DFT results

Cd5V3O(PO4)6 (C2/c) by r2SCAN+U → total magnetic moment per atom 0.08 Bohr magnetons per atom
ScGeSbO6 (P4_2nm), substitutional Al on the Ge site by r2SCAN with HSE06 band edges (remark: further charges may be stable) → (0/-1) CTL above the VBM 0.70 eV, (0/-1) CTL below the CBM 3.09 eV
Ru2TiSn (I4/mmm) by r2SCAN+rVV10 → total magnetic moment per atom 0.00 Bohr magnetons per atom
Sc2MgO (R3m) by GGA-PBEsol → volume per atom 17.0 A^3/atom
SnPbCl4 (P2_1/c) by r2SCAN+rVV10 → EFG V_zz (Pb) 9.67 ×10²¹ V/m², lead electric field gradient (EFG) asymmetry parameter 0.10, EFG V_zz (Sn) 3.67 ×10²¹ V/m², tin electric field gradient (EFG) asymmetry parameter 0.15
CrS2 (P-3m1) by r2SCAN+rVV10 → N(E_F) 0.52 per eV per atom
CdHg2STe2 (C222) by HISS → mean density of states in a window of roughly ±0.2 eV centred on E_F 0.005 states/eV per atom
(101) YMg5 surface (P4/mmm), slab thickness = 16.7 Å by HISS → calculated energy gap 0.00 eV
post-perovskite PtCaO3 by r2SCANh → calculated energy gap 2.64 eV
AgK4Rb3Br8 (C2/m) by r2SCAN+rVV10 → avg. Bader vol. (Rb) 28.2 Å^3, avg. Bader vol. (K) 22.3 Å^3, avg. Bader vol. (Ag) 24.1 Å^3, avg. Bader vol. (Br) 45.4 Å^3
Cu8Rh (I4/mmm) by r²SCAN → ħω_max 33 meV
K2YNpO6 (Fm-3m) by r2SCAN shifted to the HSE06 gap + spin-orbit coupling → long-wavelength index of refraction 2.00, optical permittivity ε_opt 4.01, index of refraction n for 589 nm light 2.08, Abbe number (ν_d) 15, absorption threshold for vertical transitions at α = 1 μm⁻¹ 2.84 eV, calculated E_onset − E_g 0.05 eV
NASICON-type SrZr4P6O24, Sr vacancy by r2SCAN with HSE06 band edges (remark: further charges may be stable) → zero-phonon energy for electron capture at a centre of charge -1 4.56 eV, lattice reorganization energy λ (e⁻ capture, initial q = -1) 1.53 eV, average phonon energy ⟨ħω⟩ for electron trapping at a defect of charge -1 80 meV, lower-bound Huang-Rhys factor for capture of an electron by the defect with charge -1 19.1, classical nonradiative multiphonon (NMP) barrier for electron capture in charge state -1 1.49 eV, E_em (radiative e⁻ capture, initial charge -1) 3.02 eV
(411) Pt8Lu surface (I4/mmm) by r²SCAN → surface energy γ 1.85 J/m²
Cd2La2Ge (Cmcm), [100] axis strained uniaxially by +0.75% by r²SCAN → calculated energy gap 0.00 eV
LiBa3TcO6 (C2/c) by r²SCAN → volume per atom 15.6 A^3/atom
Ti2TaSi2 (P4/mbm) by r²SCAN → L* value 76, color coordinate a* 0.00, yellowness (b*) 3, C* value in CIELAB color space 3
WAl3 (C2/m), Zr substituting for W (11-fold site), 25% Zr by optB88-vdW → mean density of states in a window of roughly ±0.4 eV centred on E_F 0.356 states/eV per atom
In4CdP4Se (R3m), P antisite on the Se site by HSE06 → (0/-1) CTL above the VBM 0.06 eV, (0/-1) CTL below the CBM 1.19 eV
SrMn(PO4)2 (P-1) by r2SCAN+U → T_C 7.5 K, T_MFA 22 K, paramagnetic Curie–Weiss temperature 22 K, magnon bandwidth 6.7 meV
Ni5Pt3 (P4/mmm) by r²SCAN → (ρλ)_max (worst transport axis) 8.84 ×10⁻¹⁶ Ω m², current spin polarisation P 31 %
(110) Ga5PtRh4 surface (P4/mmm), slab thickness = 6.2 Å by GGA-PBEsol → work function φ 4.82 eV
Al4SrO7 (C2/c), electron transport by r2SCAN + spin-orbit coupling → peak thermoelectric power factor per relaxation time at room temperature 2.7 ×10¹⁰ W/(m K² s), peak thermoelectric power factor per relaxation time at 600 K 7.7 ×10¹⁰ W/(m K² s), peak thermoelectric power factor per relaxation time at 900 K 14 ×10¹⁰ W/(m K² s)
Co5Mn2Ti (I4/mmm) by r²SCAN → interband imaginary permittivity ε″ at 0.5 eV 53, interband imaginary permittivity ε″ at 0.75 eV 33, interband imaginary permittivity ε″ at 1 eV 38, interband imaginary permittivity ε″ at 1.25 eV 36, interband imaginary permittivity ε″ at 1.5 eV 36, interband imaginary permittivity ε″ at 2 eV 21